First-principles data

crystal & symmetry & method & remark & result \\
\hline
MnB₄ & Pnnm & r²SCAN & - & cell volume (10 atoms) 72.00 Å³ \\
Sr3Al2Sn2 & Immm & r²SCAN & - & cell volume (Z = 2) 446.9 Å³ \\
FrCs₃H₄O₄ & Cm & r²SCAN & - & cell volume 454.6 Å³; number of atoms in the cell 24 \\
YHf2NbO8 & I-4m2 & GGA-PBEsol & - & cell volume (Z = 2) 321.4 Å³ \\
zincblende GaN & - & optB88-vdW & - & cell volume 95.24 Å³; number of formula units Z 4 \\
HfS & P63mc & DFT-LDA & - & cell volume 77.77 Å³; number of atoms in the cell 4 \\
NaAuF₄ & I4/mcm & HSE & - & cell volume 345.3 Å³; number of formula units Z 4; volume per atom 14.39 Å³ \\
Zr₂RuSi₂ & Immm & GGA-PBEsol & - & cell volume (10 atoms) 164.0 Å³ \\
Hf₃SSe₃Te₂ & P3m1 & rev-vdW-DF2 & - & cell volume 237.5 Å³; number of atoms in the cell 9 \\
Lu₃AlO & Pm3̄m & GGA-PBEsol & - & cell volume (Z = 1) 93.73 Å³ \\
BiAsS₃ & Pnma & GGA-PBEsol & doubtful: it relaxed to a cell whose proportions differ from the given one's by over 8% & cell volume 451.5 Å³; number of formula units Z 4 \\
FeO & C2/m & PET-OMat-S (machine-learned potential) & - & cell volume (Z = 10) 233.4 Å³ \\
BaAgZn2 & R-3m & vdW-DF-C09 & - & cell volume (hexagonal axes) 292.1 Å³; number of formula units Z 3 \\
FeSi-type RuSi & - & r²SCAN & - & cell volume (Z = 4) 104.4 Å³ \\
Pt2Mo-type VNi₂ & Immm & PET-OMat-S (machine-learned potential) & - & cell volume 68.49 Å³; number of atoms in the cell 6 \\
CaCr2Se4 & Fd-3m & r²SCAN & - & cell volume (56 atoms) 1361 Å³ \\
Fe2TeO6 & P42/mnm & r²SCAN+U+rVV10 & - & cell volume (18 atoms) 193.1 Å³ \\
LiPdAl2 & Fm-3m & r²SCAN & - & cell volume (Z = 4) 222.9 Å³ \\
ScMg17Ge9 & I-4m2 & r²SCAN & - & cell volume (54 atoms) 1165 Å³ \\
BiSc₃Te₆ & C2/m & r²SCAN+rVV10 & - & cell volume (20 atoms) 643.8 Å³ \\
GeSi₃C₃Sn & C2 & GGA-PBEsol & - & cell volume 442.0 Å³; number of formula units Z 4 \\
MgZnO₂ & R3̄m & DFT-LDA & - & cell volume (hexagonal axes) 110.6 Å³; number of formula units Z 3 \\
anatase (TiO₂) & - & GGA-PBE & - & cell volume 140.7 Å³; number of atoms in the cell 12 \\
Tl3AsS4 & I-43m & GGA-PBE & - & cell volume (16 atoms) 476.3 Å³ \\